First-principles data

Calculations on cubic aluminum antimonide (110) on cubic indium arsenide (110) with r²SCAN+rVV10 with HSE06 band edges yield an E_v(AlSb) - E_v(InAs) of 0.186 eV and an E_c(AlSb) - E_c(InAs) of 1.45 eV. When the interface of AlSb with InAs is measured, the valence band offset is 0.13 eV (AlSb's edge is the higher, (001) face) and the conduction band offset is 1.36 eV (in size, 298 K). With r2SCAN, we obtain for Ga2La3Pt4 [C2/m] a reflectivity at 450 nm of 43 %, a reflectivity at 550 nm of 47 %, a reflectivity at 633 nm of 53 % and a reflectivity at 650 nm of 55 %. With r²SCAN+SOC, we obtain for P5Ta3 [Cmcm] (biaxial ε_∥ = +3%, (010) plane) an electronic density of states near the Fermi level (within about 0.4 eV) of 0.463 states/eV per atom. Calculations on interfacial Se occupying the Si site in the C54-TiSi2(311)/Si(111) contact (areal density 0.43 × 10¹⁴ cm⁻²) with r2SCAN (remark: the contact is strongly strained; an idealized interface; this method failed its lab check) yield a ΔE_seg (bulk Si → interface) of -2.06 eV and an E_seg (bulk C54-TiSi2 → interface) of -0.54 eV.